{"compound": "CuAsS₂", "space_group": "Pnma, orthorhombic", "method": "HSE06+D3", "net magnetic moment [μB per formula unit]": 0.00}
{"compound": "Na4FeSbO6", "space_group": "C2", "method": "r²SCAN+U", "net magnetic moment [μB per formula unit]": 0.00}
{"compound": "Li₄NbV₂Mo₅N₁₂", "space_group": "P-6, hexagonal", "method": "r²SCAN", "net magnetic moment [μB per formula unit]": 1.46}
{"compound": "RaCa₇W₈O₃₂", "space_group": "P1, triclinic", "method": "r²SCANh", "net magnetic moment [μB per formula unit]": 0.00}
{"compound": "HfZr₂Cl₆", "space_group": "Cm, monoclinic", "method": "r²SCAN+rVV10", "net magnetic moment [μB per formula unit]": 0.00}
{"compound": "La2Sn2O7", "space_group": "C2/m", "method": "r²SCAN+rVV10", "net magnetic moment [μB per formula unit]": 0.00}
{"compound": "AlMoO₄", "space_group": "Cmmm, orthorhombic", "method": "r²SCAN", "net magnetic moment [μB per formula unit]": 0.00}
{"compound": "GdFeSc30Te16Se32", "space_group": "Fmm2", "method": "r²SCAN+rVV10", "remark": "the magnetic order is undecided", "net magnetic moment [μB per formula unit]": 12.0}